| Compound | Space group | Method | Remark | Result |
|---|---|---|---|---|
| gallium aluminum oxide (GaAlO3) | R3m, rhombohedral | MACE-MPA-0+D3(BJ) (machine-learned potential) | - | unit cell volume (hexagonal axes, Z = 6) 293.3 Å³ |
| CN2OSe2 | P212121, orthorhombic | rev-vdW-DF2 | - | unit cell volume (Z = 4) 435.8 Å³ |
| gadolinium nickel silicide (GdNi2Si2) | I4/mmm, tetragonal | r2SCAN meta-GGA | - | unit cell volume (Z = 2) 150.0 Å³; volume per atom 15.00 Å³ |
| LiAuSn intermetallic | P63/mmc, hexagonal | OFR2 | - | unit cell volume (Z = 2) 114.0 Å³ |
| Ni2NH | P-4m2 | PET-MAD-S 1.6 (machine-learned potential) | - | unit cell volume (Z = 1) 33.68 Å³; volume per atom 8.419 Å³ |
| Cd2SeTe | P3m1, trigonal | DFT (PBE) | - | unit cell volume 132.3 Å³; number of formula units Z 1; volume per atom 33.08 Å³ |
| calcium mercury tin telluride (Ca21HgSn6Te28) | R-3, rhombohedral | r2SCAN meta-GGA | - | unit cell volume (hexagonal axes) 5467 Å³; number of atoms in the cell 168; volume per atom 32.54 Å³ |
| PdCu5 | Amm2 | r2SCAN meta-GGA | - | unit cell volume 145.7 Å³; number of formula units Z 2; volume per atom 12.14 Å³ |
| Li2MgCdF6 | P4/mmm | rev-vdW-DF2 | - | unit cell volume (10 atoms) 146.0 Å³ |
| yttrium palladium boride (Y2Pd6B) | Fm-3m, cubic | r2SCAN meta-GGA | - | unit cell volume 582.8 Å³; number of atoms in the cell 36 |
| Au2Bi | P63/mmc | r2SCAN meta-GGA | - | unit cell volume 131.9 Å³; number of formula units Z 2 |
| palladium thorium selenide (Pd3ThSe4) | Pm-3n, cubic | r2SCAN meta-GGA | - | unit cell volume (Z = 2) 349.4 Å³ |
| manganese titanium oxide (MnTiO2) | I41/amd, tetragonal | r2SCAN+U | - | unit cell volume (Z = 4) 173.3 Å³ |
| Ba3P2S8 (barium tetrathiophosphate) | P-3m1, trigonal | HSE06 hybrid DFT | - | unit cell volume 338.0 Å³; number of atoms in the cell 13 |
| iron rhodium nitride (Fe3RhN) | Pm-3m, cubic | DFT (PBE) | doubtful | unit cell volume (5 atoms) 57.23 Å³ |
| SrAuSi2P3 | P21/m, monoclinic | optB88-vdW | - | unit cell volume 315.9 Å³; number of atoms in the cell 14 |
| Nb2Mn3Sn | R-3m | HSE06 hybrid DFT | doubtful | unit cell volume (hexagonal axes) 318.6 Å³; number of atoms in the cell 18 |
| SeS2 (selenium disulphide) | P1, triclinic | HSE06+D3 | - | unit cell volume 182.4 Å³; number of formula units Z 2; volume per atom 30.41 Å³ |
| tin silicide (SnSi2) | C2/m, monoclinic | GFN1-xTB (tight binding) | - | unit cell volume (Z = 4) 298.3 Å³ |
| Au6Al intermetallic | R-3, rhombohedral | r2SCAN+D3(BJ) | - | unit cell volume (hexagonal axes) 358.0 Å³; number of formula units Z 3 |
| magnesium zinc cadmium oxide (Mg2Zn2CdO5) | Cm, monoclinic | rev-vdW-DF2 | - | unit cell volume 256.9 Å³; number of atoms in the cell 20; volume per atom 12.85 Å³ |
| praseodymium dysprosium sulfide (PrDyS3) | Pnma, orthorhombic | r2SCAN meta-GGA | - | unit cell volume 460.2 Å³; number of formula units Z 4; volume per atom 23.01 Å³ |
| ZrTe2 (zirconium(IV) telluride) | R-3m, rhombohedral | HSE06+D3(BJ) | - | unit cell volume (hexagonal axes) 261.6 Å³; number of formula units Z 3; volume per atom 29.07 Å³ |
| nickel niobium fluoride (NiNbF6) | R-3, rhombohedral | DFT (PBE) | - | unit cell volume (hexagonal axes) 354.5 Å³; number of formula units Z 3; volume per atom 14.77 Å³ |